Calculated properties

Task: estimate the HSE06 result for trigonal Cs2CeGdS4 (cesium cerium gadolinium sulfide) (P-3m1, #164).
Answer: calculated E_g (direct) 2.76 eV